cubic zirconium silicate (space group #216)
functional: SevenNet-l3i5 (machine-learned potential)
unit cell volume (Z = 4): 577.7 Å³